Zn2Na2O3 (P21/c) was studied in r²SCAN, where its magnetization M equals 0.0 μB per atom.
Electrons in Cu3VSeS3 (R3m) was studied in r2SCAN + SOC (remark: The undoped crystal's own electrons and holes change the coefficient by 10 μV/K or more up to 10¹⁹ per cm³ at 900 K, and the second set's often at heavier doping and lower temperature too. Those values, of which some even have their sign reversed, hang on the gap, and on giving electrons and holes the same relaxation time. r2SCAN usually makes a gap too narrow. HSE06 gives these bands a gap of 1.88 eV), where its Seebeck coefficient (1e+18 cm⁻³ doping, 300 K) equals -678 uV/K, its Seebeck coefficient (1e+19 cm⁻³ doping, 300 K) equals -480 uV/K, its Seebeck coefficient (1e+20 cm⁻³ doping, 300 K) equals -285 uV/K and its Seebeck coefficient (1e+21 cm⁻³ doping, 300 K) equals -116 uV/K.
Within r2SCAN+rVV10, C7H8N2O3S (P-1) is found to have a stiffness matrix element C24 of -6.3 GPa, a stiffness matrix element C25 of 0.6 GPa, a stiffness matrix element C26 of -19.1 GPa, a stiffness matrix element C34 of -3.8 GPa, a stiffness matrix element C35 of -6.4 GPa and a stiffness matrix element C36 of -2.9 GPa.
Within r²SCAN, SnRuSc (Cmcm) is found to have an interband part of Im ε(ω) at a photon energy of 3 eV of 15 and an interband part of Im ε(ω) at a photon energy of 5 eV of 9.3.